Q: What does HSE06 give for FePt$_8$ (space group I4/mmm) (remark: doubtful: it includes the strain energy of another functional's geometry)?
A: The E$_f$ is -0.3 eV atom⁻¹.

Q: What does r²SCAN+D3(BJ) give for alpha-SeO$_2$?
A: The E$_f$ is -0.7 eV atom⁻¹.
Experiment gives it a formation enthalpy of -56.33 kcal/mol (298 K).